Computed values

- sodium lutetium sulfide (R-3m): PET-MAD-S 1.6 (machine-learned potential) unit cell volume (hexagonal axes, 12 atoms) 258.3 Å³
- Mg2IrNiO6 (P21/c): PBE+U unit cell volume (20 atoms) 205.8 Å³, volume per atom 10.29 Å³
- NaBaAgHfS4 (I-4): DFT (PBEsol) unit cell volume 397.6 Å³, number of atoms in the cell 16, volume per atom 24.85 Å³
- Ti5B6 (Cmmm): DFT (r2SCAN) unit cell volume 220.2 Å³, number of atoms in the cell 22
- Ga2TeSe2 (P1): DFT (PBEsol) unit cell volume 265.5 Å³, number of atoms in the cell 10
- Cs3KAuCl3 (P4/mmm): hybrid DFT (HSE06) unit cell volume 344.2 Å³, number of formula units Z 1
- InGa4As5 (I-4m2): DFT (r2SCAN) unit cell volume 477.3 Å³, number of atoms in the cell 20
- barium germanate (P63/mmc): rigid-ion Morse (force field) unit cell volume 146.5 Å³, number of formula units Z 2
- RuCo2Si3 (P4/mmm): PET-OMAD-S (machine-learned potential) unit cell volume 66.36 Å³, number of formula units Z 1, volume per atom 11.06 Å³
- Tl2SnF6 (Fm-3m): DFT (r2SCAN) unit cell volume (36 atoms) 654.1 Å³
- ordered LiMg1.5Cd0.5ScTe4 (C2): DFT (PBEsol) unit cell volume (32 atoms) 1059 Å³
- ordered BeS0.5Te0.5 (I-42d): GAM unit cell volume 301.7 Å³, number of atoms in the cell 16